## CuPt-ordered Ga0.5Al0.5As
DFT (PBE) results
cell volume (hexagonal axes, 12 atoms): 284.0 Å³

## SnZn3O4 (space group P4/mmm)
MACE-MPA-0 (machine-learned potential) results
cell volume: 97.80 Å³
number of formula units Z: 1

## NbW3Mo2C3 (space group P3m1)
r2SCAN meta-GGA results
cell volume (9 atoms): 114.6 Å³

## RbCu5S3 (space group Pmma)
r2SCAN+rVV10 results
cell volume (18 atoms): 315.5 Å³

## NaBiO2 (space group Cc)
rev-vdW-DF2 results
cell volume (Z = 4): 248.6 Å³

## GeBi2S2Te2 (space group R3m)
r2SCAN+rVV10 results
cell volume (hexagonal axes): 593.1 Å³
number of atoms in the cell: 21
volume per atom: 28.24 Å³

## AgAu4Pd (space group P-6m2)
DFT (PBE) results
cell volume: 106.6 Å³
number of formula units Z: 1

## Y4Te3S4 (space group C2/m)
MACE-MPA-0 (machine-learned potential) results
cell volume: 615.5 Å³
number of atoms in the cell: 22

## W5Al (space group C2/m)
HSE06 hybrid DFT results
cell volume (Z = 2): 187.7 Å³

## PdCo4 (space group C2/m)
r2SCAN meta-GGA results
cell volume (Z = 2): 117.5 Å³

## InGaBAs3 (space group P3m1)
PET-OMAD-S (machine-learned potential) results
cell volume (6 atoms): 127.5 Å³
volume per atom: 21.25 Å³

## In7PBi4Sb2 (space group R3m)
HSE06 hybrid DFT results
cell volume (hexagonal axes, 42 atoms): 1490 Å³

## GeSc2Se2Te2 (space group Imm2)
optB88-vdW results
cell volume (Z = 2): 378.0 Å³
volume per atom: 27.00 Å³

## wurtzite cadmium selenide (space group P63mc)
DFT (PBE) results
cell volume: 118.3 Å³
number of atoms in the cell: 4

## Tl2Pb2S3 (space group C2/m)
r2SCAN+rVV10+SOC results
cell volume: 385.5 Å³
number of atoms in the cell: 14
volume per atom: 27.53 Å³

## NdGeF (space group Cmcm)
r2SCAN meta-GGA results
cell volume: 224.3 Å³
number of formula units Z: 4

## Zr3S (space group P6322)
mBEEF results
cell volume (8 atoms): 171.9 Å³
volume per atom: 21.48 Å³

## ordered Ge0.5Si0.5O2 (space group C2/c)
rigid-ion Morse (force field) results
cell volume: 369.7 Å³
number of atoms in the cell: 24

## KMoSe2 (space group Cmmm)
r2SCAN meta-GGA results
cell volume: 433.3 Å³
number of atoms in the cell: 16

## Pt4Ag3Au5 (space group P-62m)
DFT (PBEsol) results
cell volume: 194.2 Å³
number of atoms in the cell: 12
volume per atom: 16.18 Å³

## Mo3Sb6As (space group I4/mmm)
r2SCAN+rVV10 results
cell volume: 856.0 Å³
number of formula units Z: 4

## Cu3SnS4 (space group P-43m)
r2SCAN meta-GGA results
cell volume: 153.7 Å³
number of atoms in the cell: 8
volume per atom: 19.21 Å³

## C5H3BrN2S (space group P21/c)
r2SCAN+rVV10 results
cell volume (Z = 4): 604.3 Å³

## CrS (space group C2/c)
revTPSS results
cell volume: 120.6 Å³
number of formula units Z: 4
volume per atom: 15.07 Å³

## K2VCS (space group P-6m2)
SevenNet-0 (machine-learned potential) results
cell volume (Z = 1): 115.8 Å³

## ordered Hf0.5Zr0.5C (space group R-3m)
DFT (PBE) results
cell volume (hexagonal axes, 12 atoms): 153.6 Å³
volume per atom: 12.80 Å³

## TaRh2Ni (space group Amm2)
HSE06 hybrid DFT results
cell volume (16 atoms): 217.3 Å³

## ZrTiN (space group Pmn21)
MACE-MPA-0 (machine-learned potential) results
cell volume (6 atoms): 85.66 Å³

## SrVAsO6 (space group P312)
HSE06 hybrid DFT results
cell volume (Z = 1): 113.8 Å³
volume per atom: 12.65 Å³

## cadmium silicon phosphide (CdSiP2) (space group Pna21)
r2SCAN meta-GGA results
cell volume: 341.0 Å³
number of atoms in the cell: 16

## zinc-blende CuCl (space group F-43m)
revTPSS results
cell volume: 154.0 Å³
number of formula units Z: 4

## Li2ZnIn2 (space group P4/m)
r2SCAN meta-GGA results
cell volume (Z = 2): 185.6 Å³